* LiMoIn$_{26}$P$_{26}$ (#160): r2SCAN+rVV10 volume of the unit cell (hexagonal axes, 162 atoms) 4035 Å³
* Hf$_{6}$CO$_{2}$ (#162): PBEsol cell volume V (9 atoms) 137.2 Å³
* Ag$_{2}$BeSnSe$_{4}$ (#82): r2SCAN unit cell volume 392.0 Å³, number of formula units Z 2
* NaSb$_{3}$O$_{9}$ (#191): PET-OMAD-S (machine-learned potential) cell volume 187.6 Å³, number of atoms in the cell 13, volume per atom 14.43 Å³
* PtCd4 (I4/m): r2SCAN+D3(BJ) volume of the conventional unit cell (Z = 2) 185.3 Å³, volume per atom 18.53 Å³
* Pd2HfTaSe6 (C2/m): r2SCAN+rVV10 unit cell volume 3686 Å³, number of atoms in the cell 160, volume per atom 23.04 Å³
* Ga2B2N2SbAs (Cm): HISS unit-cell volume 216.3 Å³, number of atoms in the cell 16
* Al$_{5}$N$_{4}$P (#44): r2SCAN volume of the conventional unit cell (20 atoms) 239.2 Å³, volume per atom 11.96 Å³
* Hg$_{2}$STe (#156): Stillinger-Weber (force field) conventional cell volume 116.1 Å³, number of formula units Z 1, volume per atom 29.02 Å³
* LiRhSi$_{2}$O$_{6}$ (#15): r2SCAN+rVV10 conventional cell volume (40 atoms) 412.8 Å³, volume per atom 10.32 Å³
* Cr$_{3}$Sb$_{2}$AsO$_{12}$ (#65): r2SCAN+U unit cell volume (36 atoms) 374.4 Å³
* orthorhombic InS (Pnnm): PBEsol volume of the conventional unit cell (Z = 4) 184.7 Å³
* Sc$_{2}$Ag (#63): r2SCAN unit cell volume 258.0 Å³, number of atoms in the cell 12
* GeGaBiSe (#156): rev-vdW-DF2 unit-cell volume (4 atoms) 113.3 Å³, volume per atom 28.31 Å³
* Cs2K2PuO6 (C2/m): r2SCAN unit cell volume (Z = 2) 481.8 Å³
* Rb2SeCl6 (Fm-3m): PBEsol unit cell volume (Z = 4) 990.3 Å³
* GaAl$_{2}$ (#164): PBEsol unit cell volume (Z = 2) 100.4 Å³, volume per atom 16.74 Å³
* ordered In$_{0.6}$Ga$_{0.4}$P (#119): HSE06 unit cell volume (20 atoms) 468.7 Å³
* B$_{4}$AsN$_{3}$ (#215): LDA cell volume (Z = 1) 59.80 Å³, volume per atom 7.475 Å³
* Sr2CaRuO6 (I4/m): r2SCAN+D3(BJ)-ATM unit cell volume 268.8 Å³, number of formula units Z 2
* Mn$_{3}$RhH (#40): r2SCAN unit cell volume 467.2 Å³, number of formula units Z 8
* BaAu2ZnGa (I-4m2): r2SCAN volume of the conventional unit cell (Z = 2) 230.1 Å³
* SnPbGe$_{3}$Si (#9): SevenNet-0 (machine-learned potential) unit cell volume 680.3 Å³, number of atoms in the cell 24, volume per atom 28.35 Å³
* cubic perovskite samarium nickelate: PBEsol unit cell volume 51.86 Å³, number of formula units Z 1
* ZnAgSb (#129): PET-OMat-S (machine-learned potential) unit cell volume (6 atoms) 125.6 Å³
* GaAlNAs (#156): PBEsol unit cell volume 64.23 Å³, number of formula units Z 1
* InAuCu$_{2}$Sn$_{8}$ (#139): r2SCAN cell volume V 599.8 Å³, number of atoms in the cell 24, volume per atom 24.99 Å³
* BeTe (F-43m): PBEsol conventional cell volume (Z = 4) 176.3 Å³
* SnZr$_{3}$SSe$_{7}$ (#156): PBE+D3(BJ) unit-cell volume 292.4 Å³, number of atoms in the cell 12
* Na$_{2}$Pd$_{3}$Sn$_{5}$ (#62): r2SCAN volume of the conventional unit cell (40 atoms) 870.4 Å³, volume per atom 21.76 Å³
* Ca2YAuO6 (Fm-3m): PBEsol volume of the conventional unit cell (Z = 4) 539.7 Å³, volume per atom 13.49 Å³
* SnSi$_{2}$O$_{6}$ (#5): rigid-ion Morse (force field) unit cell volume 266.8 Å³, number of formula units Z 2